Calculated properties

## normal spinel dimagnesium titanate, Mg-site Pr
r²SCAN with HSE06 band edges results
remark: further charges may be stable
number of unpaired electrons outside 4f shells in charge state +1: 0.00
number of unpaired electrons outside 4f shells in charge state 0: 1